Computed values

compound & symmetry & case & functional & remark & result & experiment \\
\hline
CaInF$_{5}$ & C2/c & H in an interstitial position ($\mathrm{H_{i}}$), in the growth environment that most promotes this defect & r2SCAN with HSE06 band edges & - & E$_{form}$ (E$_{F}$ at midgap) 0.03 eV & - \\
BaSr$_{2}$Mg$_{2}$Ga$_{2}$ & R$\bar{3}$m & - & r²SCAN & - & 5d-projected local density of states at the Fermi level per eV per barium atom 0.42; 4d-projected local density of states at the Fermi level per eV per strontium atom 0.67; 4s-projected local density of states at the Fermi level per eV per gallium atom 0.012; 4p-projected local density of states at the Fermi level per eV per gallium atom 0.62 & - \\
Y$_{2}$OTe$_{2}$ & Ibam & - & r2SCAN+rVV10 & - & elastic constant C$_{11}$ 80.3 GPa; elastic constant C$_{12}$ 66.8 GPa; elastic constant C$_{13}$ 46.1 GPa; elastic constant C$_{22}$ 132 GPa; elastic constant C$_{23}$ 36.5 GPa; elastic constant C$_{33}$ 148 GPa & - \\
CdHg$_{3}$Te$_{4}$ & R3m & - & revM06 & - & computed band gap 1.36 eV & - \\
In$_{3}$SbTe$_{2}$ & Immm & - & PET-OMat-S (machine-learned potential) & - & lowest zone-center optical phonon frequency (negative if imaginary) 32.76 1/cm & - \\
NaFeCl$_{5}$ & C2/c & - & r2SCAN+U+rVV10 & - & density of states effective mass for electrons 6.2 m_e; effective density of states in the conduction band at 300 K 3.8e+20 cm^-3; ΔE to next CB (same spin) 0.00 eV; m$_{h}$* 3.9 m_e; hole DOS effective mass 6.3 m_e; VB effective density of states at 300 K 3.9e+20 cm^-3 & - \\
Gd$_{3}$YO$_{6}$ & R$\bar{3}$ & - & r²SCAN & - & computed band gap 4.35 eV & - \\
Mg$_{5}$In$_{3}$ & Fmmm & (001) slab, terminated by a half layer of MgIn over 2 Mg & r²SCAN & - & isotropic surface stress f (tensile positive) 0.8 N/m & - \\
NbPd/a-ZrO$_{2}$ interface & - & - & r²SCAN & a learned potential made the glass; this method failed a lab check: effective work function on HfO₂ & eWF 4.068 eV & - \\
Ba$_{2}$YScS$_{5}$ & Cmc2$_{1}$ & - & r2SCAN+rVV10 & - & conduction-band effective mass 0.54 m_e & - \\
Ba$_{2}$MoO$_{5}$ & Pna2$_{1}$ & - & r²SCAN & - & mean atoms-in-molecules (AIM) charge on Ba 1.61 e; mean atoms-in-molecules (AIM) charge on Mo 2.78 e; mean atoms-in-molecules (AIM) charge on O -1.20 e & - \\
C$_{8}$H$_{20}$AgBiI$_{5}$N & P$\bar{1}$ & - & r2SCAN shifted to the HSE06 gap with spin–orbit coupling & - & long-wavelength limit of the optical refractive index n$_{∞}$ 2.08; electronic dielectric constant 4.33; n(589 nm) 2.31; birefringence in the long-wavelength limit 0.055; Δn(589 nm) 0.140; direct-transition absorption onset at α = 1 × 10⁴ cm⁻¹ 2.54 eV & - \\
Ba$_{3}$CaTi$_{2}$O$_{8}$ & P$\bar{3}$m1 & - & r²SCAN & - & density of states effective mass for electrons 2.0 m_e; effective density of states in the conduction band at 300 K 7.2e+19 cm^-3; energy offset of the second conduction band from the first 0.00 eV; m$_{h}$* 4.4 m_e; hole DOS effective mass 14 m_e; VB effective density of states at 300 K 1.3e+21 cm^-3 & - \\
BaSm$_{2}$S$_{4}$ & Pnma & - & G₀W₀@r2SCAN & 4f levels left out & computed E$_{g}$^QP (G₀W₀) 3.15 eV & - \\
Pd5Au2 & C2/c & - & r²SCAN & - & (ρλ)_max (worst transport axis) 14.0 ×10⁻¹⁶ Ω m²; transport spin polarization 45 % & - \\
Rb$_{3}$LaNp$_{2}$Te$_{6}$ & C2/m & - & r2SCAN+rVV10 & - & formation energy -1.53 eV per atom & - \\
Ag$_{3}$AsS$_{4}$ & I$\bar{4}$2m & neutral S vacancy ($\mathrm{V_{S}}$), sulfur-rich environment & r²SCAN & - & unrelaxed defect formation energy 1.44 eV; ΔM$_{tot}$ 0.0 Bohr magnetons & - \\
LaTaON$_{2}$ & Fmmm & p-type transport & HSE06 with spin–orbit coupling & - & 600 K Seebeck coefficient when doped to 1e+18 carriers per cubic centimeter 711 uV/K; 600 K Seebeck coefficient when doped to 1e+19 carriers per cubic centimeter 512 uV/K; 600 K Seebeck coefficient when doped to 1e+20 carriers per cubic centimeter 315 uV/K; 600 K Seebeck coefficient when doped to 1e+21 carriers per cubic centimeter 132 uV/K & - \\
CaZrRh$_{2}$ & P4/mmm & - & r²SCAN & - & 3d-projected local density of states at the Fermi level per eV per calcium atom 0.17; 4d-projected local density of states at the Fermi level per eV per zirconium atom 0.28; 4d-projected local density of states at the Fermi level per eV per rhodium atom 0.34 & - \\
amorphous Zr50Si22Hf20La8 oxide & - & - & r²SCAN & a learned potential made the glass & static relative permittivity ε$_{r}$ 18.328 & - \\
Cu$_{2}$ZrBr$_{6}$ & R$\bar{3}$ & - & r2SCAN+rVV10 & - & density of states effective mass for electrons 6.5 m_e; effective density of states in the conduction band at 300 K 4.1e+20 cm^-3; energy offset of the second conduction band from the first 0.14 eV; m$_{h}$* 2.4 m_e; hole DOS effective mass 6.4 m_e; VB effective density of states at 300 K 4.1e+20 cm^-3 & - \\
fcc Au(111)/orthorhombic LaYO$_{3}$(110), fit 3 & - & - & r2SCAN+rVV10 with HSE06 band edges & this method failed a lab check: a barrier's change between two metals on one substrate & n-type Schottky barrier height 3.81 eV; p-type Schottky barrier height 2.54 eV & - \\
Ir$_{2}$Si & Pnma & (010) slab, slab thickness = 8.0 Å & HSE06 & - & electron work function 5.09 eV & - \\
ceria (CeO$_{2}$) & Fm$\bar{3}$m & - & HSE06 & - & computed band gap 3.52 eV & band gap 3.2 eV (approximate value) \\